{"formula": "Tl2Cu(SeO3)2", "sg": "C2/m", "xc": "r²SCAN+U+rVV10", "formation energy [eV atom⁻¹]": -0.88}
{"formula": "Pt2Ag7", "sg": "P-62m", "xc": "vdW-DF3-opt1", "remark": "doubtful: it includes the strain energy of another functional's geometry", "formation energy [eV atom⁻¹]": 0.04}